| formula | space group | theory | average ion-clamped dielectric constant |
|---|---|---|---|
| BF10PSr | P-62m | r2SCAN meta-GGA | 1.87 |